Simulation summary

Calculations on La3CuSiSe7 (space group P63, no. 173) with r2SCAN+rVV10 yield a B/G of 1.90, a vl of 4.17 km/s, a shear-wave speed cs of 2.32 km/s, a Debye-averaged speed of sound of 2.58 km/s, a TD of 262 K and a theoretical minimum κL of 0.57 W/m·K.

Calculations on calcium copper silicide (CaCu6Si2) (space group P4/mmm, no. 123) with r2SCAN (remark: metallic, and in good metals electrons carry most of the heat) yield a B/G of 2.16, a vl of 5.52 km/s, a shear-wave speed cs of 2.95 km/s, a Debye-averaged speed of sound of 3.30 km/s, a TD of 407 K and a theoretical minimum κL of 1.1 W/m·K.

Calculations on Zn2GaAsO6 (space group C2/c, no. 15) with r2SCAN yield a B/G of 2.73, a vl of 6.67 km/s, a shear-wave speed cs of 3.31 km/s, a Debye-averaged speed of sound of 3.71 km/s, a TD of 505 K and a theoretical minimum κL of 1.5 W/m·K.

With r2SCAN+rVV10, we obtain for zinc indium aluminum telluride (ZnInAlTe4) (space group I-4, no. 82) a B/G of 1.77, a vl of 3.38 km/s, a shear-wave speed cs of 1.92 km/s, a Debye-averaged speed of sound of 2.13 km/s, a TD of 200 K and a theoretical minimum κL of 0.40 W/m·K.

With r2SCAN, we obtain for the Mg-Ni-In compound MgNiIn (space group Fddd, no. 70) (remark: metallic, and in good metals electrons carry most of the heat) a B/G of 2.31, a vl of 4.65 km/s, a shear-wave speed cs of 2.43 km/s, a Debye-averaged speed of sound of 2.72 km/s, a TD of 314 K and a theoretical minimum κL of 0.80 W/m·K.

Calculations on Ag2PdCr2O6 (space group C2/m) with r2SCAN+U yield a B/G of 4.07, a vl of 5.19 km/s, a shear-wave speed cs of 2.23 km/s, a Debye-averaged speed of sound of 2.52 km/s, a TD of 319 K and a theoretical minimum κL of 0.97 W/m·K.

Calculations on SrIr2Zn5 (space group Immm) with r2SCAN (remark: metallic, and in good metals electrons carry most of the heat) yield a B/G of 1.91, a vl of 3.13 km/s, a shear-wave speed cs of 1.74 km/s, a Debye-averaged speed of sound of 1.93 km/s, a TD of 215 K and a theoretical minimum κL of 0.51 W/m·K.

Calculations on the Y-Rh-In compound Y6RhIn2 (space group P-62m, no. 189) with r2SCAN (remark: metallic, and in good metals electrons carry most of the heat) yield a B/G of 2.28, a vl of 4.01 km/s, a shear-wave speed cs of 2.11 km/s, a Debye-averaged speed of sound of 2.36 km/s, a TD of 231 K and a theoretical minimum κL of 0.50 W/m·K.

With r2SCAN, we obtain for the Mo-Pd-Cu compound MoPd3Cu2 (space group P4/mmm, no. 123) (remark: metallic, and in good metals electrons carry most of the heat) a B/G of 2.57, a vl of 5.23 km/s, a shear-wave speed cs of 2.65 km/s, a Debye-averaged speed of sound of 2.97 km/s, a TD of 368 K and a theoretical minimum κL of 1.0 W/m·K.

Calculations on the Ni-In compound Ni13In9 (space group C2/m, no. 12) with r2SCAN (remark: metallic, and in good metals electrons carry most of the heat) yield a B/G of 2.65, a vl of 4.76 km/s, a shear-wave speed cs of 2.38 km/s, a Debye-averaged speed of sound of 2.68 km/s, a TD of 327 K and a theoretical minimum κL of 0.89 W/m·K.

With r2SCAN, we obtain for calcium rhodium tin boride (Ca2Rh5SnB2) (space group P4/mbm, no. 127) (remark: metallic, and in good metals electrons carry most of the heat) a B/G of 2.31, a vl of 5.55 km/s, a shear-wave speed cs of 2.91 km/s, a Debye-averaged speed of sound of 3.26 km/s, a TD of 397 K and a theoretical minimum κL of 1.1 W/m·K.

With r2SCAN, we obtain for the Sc-Ru-Ga compound ScRu6Ga5 (space group Cmmm, no. 65) (remark: metallic, and in good metals electrons carry most of the heat) a B/G of 2.12, a vl of 5.79 km/s, a shear-wave speed cs of 3.12 km/s, a Debye-averaged speed of sound of 3.48 km/s, a TD of 430 K and a theoretical minimum κL of 1.2 W/m·K.